Simulation summary

Task: estimate the r²SCAN result for a-Ni–W–B (50 at.% Ni, 20 at.% W and 30 at.% B) (remark: a learned potential made the glass; this method failed its lab check).
Answer: thermal conductivity κ at 600 K 9.59 W m-1 K-1

Task: estimate the r²SCAN result for amorphous Ni63Zr37 (remark: a learned potential made the glass; this method failed its lab check).
Answer: thermal conductivity κ at 600 K 9.37 W m-1 K-1